With r2SCAN+rVV10, we obtain for ZrBr2 (zirconium(II) bromide) [P-1] an elastic constant (C44) of 18.5 GPa, an elastic constant (C55) of 19.8 GPa, an elastic constant (C66) of 19.9 GPa, an elastic constant (C14) of -0.5 GPa, an elastic constant (C15) of -3.8 GPa and an elastic constant (C16) of -1.2 GPa.
Calculations on Sr2Cu2SeSF2 [P4mm] with r2SCAN meta-GGA yield an elastic constant (C11) of 137 GPa, an elastic constant (C12) of 31.2 GPa, an elastic constant (C13) of 51.0 GPa, an elastic constant (C33) of 94.2 GPa, an elastic constant (C44) of 37.0 GPa and an elastic constant (C66) of 24.2 GPa.